Calculated properties

| compound | symmetry | theory | spin polarization of the density of states at the Fermi level [%] |
|---|---|---|---|
| Sr5Ag2Ga | I4/mcm | r2SCAN meta-GGA | 11 |